{"formula": "2H-BP (thickness 20 µm, doping 4e15 cm⁻³)", "xc": "VASP (PBE)", "VBR [V]": 505, "critical electric field [MV/cm]": 0.900, "electric field for an electron ionisation coefficient of 10⁴ cm⁻¹ [MV/cm]": 1.13}
{"formula": "PbZnS2", "sg": "P-4m2", "xc": "DFT (PBEsol)", "average volume per atom [Å^3/atom]": 25.8}